Simulation summary

We ran DFT (r2SCAN) on GeBr5Cl (P1) and found that its main component V$_{zz}$ of the chlorine EFG tensor is 50.25 10²¹ V/m², its field-gradient asymmetry (V$_{xx}$ − V$_{yy}$)/V$_{zz}$ at the Cl nucleus is 0.02, its pure quadrupole resonance frequency of ³⁵Cl is 49.64 MHz and its ³⁵Cl nuclear quadrupole coupling constant is 99.27 MHz.